Calculated properties

1. Ti3HfC3Si in R3m, No. 160: PBEsol+DMFT electronic specific-heat coefficient γ 6.168 mJ/(mol K²)
2. ordered Pd2NiSi3.5Ge0.5 in Cm, No. 8: PBEsol+DMFT electronic specific-heat coefficient γ 4.690 mJ/(mol K²)
3. Nb2WAl in P4/mmm: PBEsol+DMFT electronic specific-heat coefficient γ 7.652 mJ/(mol K²)
4. Sn2NiY in Cmcm, No. 63: PBEsol+DMFT electronic specific-heat coefficient γ 4.792 mJ/(mol K²)
5. InCoTiHf in P4mm, No. 99, [110] axis strained uniaxially by -1%: PBEsol+DMFT electronic specific-heat coefficient γ 16.924 mJ/(mol K²)
6. WRh8 in I4/mmm: PBEsol+DMFT electronic specific-heat coefficient γ 26.181 mJ/(mol K²)
7. NiAs-type cobalt monoantimonide(11-20) surface (CoSb), t_film = 7.6 Å: PBEsol+DMFT electronic specific-heat coefficient γ 10.032 mJ/(mol K²)
8. PtFeBaP2 in F222, No. 22: PBEsol+DMFT electronic specific-heat coefficient γ 28.020 mJ/(mol K²)
9. W5Ti3 in Im-3m, No. 229: PBEsol+DMFT electronic specific-heat coefficient γ 29.144 mJ/(mol K²)
10. TiTaCN in R3m, No. 160: PBEsol+DMFT electronic specific-heat coefficient γ 3.440 mJ/(mol K²)
11. MgFe6Ge4, (0001) film, about 13 Å thick (on the ordered crystal's own axes), with Pb for the outermost Ge: PBEsol+DMFT electronic specific-heat coefficient γ 174.9 mJ/(mol K²)
12. RhIrW2 in P4/mmm, No. 123: PBEsol+DMFT electronic specific-heat coefficient γ 4.236 mJ/(mol K²)
13. Zr5Ru in C2/m, (100) surface, 5.1 Å film: PBEsol+DMFT electronic specific-heat coefficient γ 21.846 mJ/(mol K²)
14. IrCoLuGe2 in I-4m2, No. 119, under biaxial strain of -1.5% in the (001) plane: PBEsol+DMFT electronic specific-heat coefficient γ 5.185 mJ/(mol K²)
15. Sn6Au3Pd in P3m1, No. 156, under biaxial strain of -2.4% in the (0001) plane: PBEsol+DMFT electronic specific-heat coefficient γ 9.33 mJ/(mol K²)
16. NiRhCo4 in P-6m2, No. 187: PBEsol+DMFT electronic specific-heat coefficient γ 88.44 mJ/(mol K²)
17. AgNi3Al4 in P-4m2, No. 115: PBEsol+DMFT electronic specific-heat coefficient γ 9.256 mJ/(mol K²)
18. Cu2Sb2S5 in C2/m, No. 12, two-dimensional crystal, 1 layer thick: PBEsol+DMFT electronic specific-heat coefficient γ 13.446 mJ/(mol K²)
19. Al2Cr3ZrC2 in P3m1, No. 156: PBEsol+DMFT electronic specific-heat coefficient γ 15.688 mJ/(mol K²)
20. NbPdGe in I4/mmm: PBEsol+DMFT electronic specific-heat coefficient γ 3.594 mJ/(mol K²)
21. CoCuP in F-43m, on the lattice of CoCuAs: PBEsol+DMFT electronic specific-heat coefficient γ 11.694 mJ/(mol K²)
22. CaMgCo4 in F-43m, +0.75% uniaxial strain along [001]: PBEsol+DMFT electronic specific-heat coefficient γ 126.72 mJ/(mol K²)
23. Sc3Rh2, (0001) film, about 11 Å thick, with Lu for the outermost Sc: PBEsol+DMFT electronic specific-heat coefficient γ 8.550 mJ/(mol K²)
24. Al4V2Y(101) surface in I4/mmm, No. 139, t_film = 8.2 Å: PBEsol+DMFT electronic specific-heat coefficient γ 27.251 mJ/(mol K²)
25. RhFeSi2 in P4/mmm, No. 123, with the lattice vectors of FeCoSi2: PBEsol+DMFT electronic specific-heat coefficient γ 14.472 mJ/(mol K²)
26. V4Mo in I4/m, No. 87: PBEsol+DMFT electronic specific-heat coefficient γ 20.890 mJ/(mol K²)
27. Al4Nb2Sc in I4/mmm, No. 139: PBEsol+DMFT electronic specific-heat coefficient γ 7.462 mJ/(mol K²)
28. Co6MnTiSc4 in P-3m1, No. 164: PBEsol+DMFT electronic specific-heat coefficient γ 59.66 mJ/(mol K²)
29. CoN in F-43m, -2% biaxial strain in the (110) plane: PBEsol+DMFT electronic specific-heat coefficient γ 4.980 mJ/(mol K²)
30. ordered BaW0.5Mo0.5O3 in Fm-3m, No. 225, under an applied pressure of 10 GPa: PBEsol+DMFT electronic specific-heat coefficient γ 11.925 mJ/(mol K²)
31. Sc2CoIn in P4/mmm: PBEsol+DMFT electronic specific-heat coefficient γ 13.284 mJ/(mol K²)
32. GaNiPtSc in P63mc, No. 186: PBEsol+DMFT electronic specific-heat coefficient γ 7.096 mJ/(mol K²)